1. Cu2In2SiS6 (C2), temperature: 600, bands: hse06, carriers: holes, doping: 19: AMSET without the carriers' screening of phonons (r2SCAN's bands fitted to HSE06's, with spin-orbit coupling) μ_h (AMSET, 600 K) 5 cm²/Vs, AMSET hole mobility along the second-best axis at 600 K 5 cm²/Vs, POP share of the total hole scattering rate at 600 K (pure crystal) 95 %, Fröhlich scattering rate for holes in the pristine material at 600 K 210.8 per ps, hole drift mobility μ computed using AMSET at a carrier density of 10¹⁹ cm⁻³ and 600 K 4 cm²/Vs, p-type conductivity at p = 10¹⁹ cm⁻³ and 600 K (AMSET) 6 S/cm
2. triclinic Cu3Ag3P2S8 (P1): AMSET without the carriers' screening of phonons (r2SCAN's bands fitted to HSE06's, with spin-orbit coupling) μ_h (AMSET, 600 K) 14 cm²/Vs, AMSET power factor S²σ at optimal hole doping at 600 K 6.5 μW/(cm K²), thermoelectric power from AMSET for 10¹⁹ holes/cm³ at 600 K 381 μV/K, peak p-type ZT at 600 K with an assumed lattice thermal conductivity 0.29, AMSET hole mobility along the second-best axis at 600 K 15 cm²/Vs, Fröhlich scattering rate for holes in the pristine material at 600 K 110.2 per ps